DFT results

HgPbTe2 (space group P4/mmm, tetragonal) was studied in DFT-LDA (remark: doubtful), where its average DOS within approximately ±0.4 eV of the Fermi level equals 0.448 states/eV per atom. LaZnHfAs3 (space group P21/m) was studied in r2SCAN meta-GGA, where its average DOS within approximately ±0.4 eV of the Fermi level equals 0.113 states/eV per atom. Within GGA-PBEsol, a neutral Zr vacancy in Zr2S (space group P63/mmc) (24-atom cell) is found to have an average DOS within approximately ±0.4 eV of the Fermi level of 0.750 states/eV per atom. The point defect Pt_Pd (4-fold site) in Y2Pd3AgAl4 (space group C222, orthorhombic) (1 in every 9 substituted) was studied in r²SCAN+SOC, where its average DOS within approximately ±0.4 eV of the Fermi level equals 0.565 states/eV per atom. The point defect Ga_Al (site 2 of 2) in TiNb2Ru6Al3 (space group C2/m, monoclinic) (1 in every 6 substituted) was studied in EV93, where its average DOS within approximately ±0.4 eV of the Fermi level equals 0.500 states/eV per atom. NbVAl2 (space group P4/mmm, tetragonal) was studied in HSEsol, where its average DOS within approximately ±0.4 eV of the Fermi level equals 0.480 states/eV per atom. The point defect Hf_Mg in spinel MgV2O4 (1 in every 4 substituted) was studied in GGA-PBEsol (remark: not the ground state), where its average DOS within approximately ±0.4 eV of the Fermi level equals 0.584 states/eV per atom, its spin polarization near the Fermi level equals 66.79 %, its net spin magnetization integrated over the cell equals 16.93 Bohr magnetons and its maximum local spin moment equals 1.952 Bohr magnetons. YNi4Si (space group Cmmm, orthorhombic) was studied in r2SCAN meta-GGA, where its average DOS within approximately ±0.4 eV of the Fermi level equals 0.601 states/eV per atom.